Calculated properties

- ZnF₂·4H₂O [Pca2₁]: HSE calculated least direct gap 7.17 eV, calculated band gap with spin-orbit coupling 7.12 eV
- BaNbReO₇ [R3̄]: r²SCAN calculated least direct gap 4.09 eV